Q: What does r2SCAN+U give for Ba2LaTi2O7 (I4/mmm)?
A: The E_hull is 8 meV/atom, the density of states at the Fermi energy is 0.09 per eV per atom, the γ_band is 2.5 mJ/(mol K²) and the theoretical density is 6.12 g/cm^3.

Q: What does r2SCAN give for Co4 Si3 Zn1 (R3, no. 146)?
A: The E_hull is 31 meV/atom, the cohesion energy is 4.64 eV per atom, the density of states at the Fermi energy is 0.21 per eV per atom, the γ_band is 3.92 mJ/(mol K²) and the theoretical density is 7.29 g/cm^3.

Q: What does r2SCAN+rVV10 give for Ba5 Sb4 (Cmce, no. 64)?
A: The entropy of lattice vibrations at 50 K is 96.3 J/(mol K), the entropy of lattice vibrations at 100 K is 218.7 J/(mol K), the entropy of lattice vibrations at 200 K is 363.6 J/(mol K), the entropy of lattice vibrations at 298 K is 451.8 J/(mol K), the entropy of lattice vibrations at 600 K is 607.5 J/(mol K) and the entropy of lattice vibrations at 1000 K is 721.8 J/(mol K).

Task: estimate the r2SCAN result for P2 Rh2 Sr1 (I4/mmm, no. 139).
Answer: E_hull 50 meV/atom, cohesion energy 4.94 eV per atom, density of states at the Fermi energy 0.56 per eV per atom, γ_band 6.60 mJ/(mol K²) and theoretical density 6.40 g/cm^3

Task: estimate the PBEsol result for Sr3MgO (Pm-3m).
Answer: wavenumber of the lowest-lying optical phonon at the Brillouin zone centre (negative if imaginary) 88.59 1/cm and standard entropy at 298.15 K 201.50 J/(mol K)

Q: What does PBEsol+DMFT give for In1 Mn1 Nb2 (P4/mmm, no. 123) (-1.5% biaxial strain in the (001) plane)?
A: The Sommerfeld parameter γ is 10.612 mJ/(mol K²).

Task: estimate the r2SCAN result for L21 Fe2MnSi.
Answer: entropy of lattice vibrations at 50 K 2.0 J/(mol K), entropy of lattice vibrations at 100 K 15.2 J/(mol K), entropy of lattice vibrations at 200 K 53.6 J/(mol K), entropy of lattice vibrations at 298 K 86.0 J/(mol K), entropy of lattice vibrations at 600 K 150.4 J/(mol K) and entropy of lattice vibrations at 1000 K 200.0 J/(mol K)

Task: estimate the r2SCAN result for CuWO4 (P-1).
Answer: entropy of lattice vibrations at 50 K 9.6 J/(mol K), entropy of lattice vibrations at 100 K 31.8 J/(mol K), entropy of lattice vibrations at 200 K 79.2 J/(mol K), entropy of lattice vibrations at 298 K 118.8 J/(mol K), entropy of lattice vibrations at 600 K 206.4 J/(mol K) and entropy of lattice vibrations at 1000 K 278.4 J/(mol K)
In experiments on it, the standard entropy is 129 J/(mol K) (298 K).